- orthorhombic Cs$_2$Co$_3$S$_4$ (Ibam), at 300 K: r²SCAN median speed (heat carriers along the worst direction) 1.6 km/s, median lifetime (heat carriers along the worst direction) 17 ps